Within optPBE-vdW, Ag2ScF5 (space group Immm, orthorhombic) is found to have a unit cell volume (16 atoms) of 244.2 Å³.
Within r2SCAN+D3(BJ), H2HgF4 (space group C2/m, monoclinic) is found to have a unit cell volume (Z = 2) of 160.0 Å³ and a volume per atom of 11.43 Å³.
Sr2OI2 (space group Cmmm, orthorhombic) was studied in PBEsol, where its unit cell volume (10 atoms) equals 298.2 Å³ and its volume per atom equals 29.82 Å³.
Within r2SCAN, Li2MnTeSe (space group I212121) is found to have a unit cell volume of 483.2 Å³ and a number of formula units Z of 4.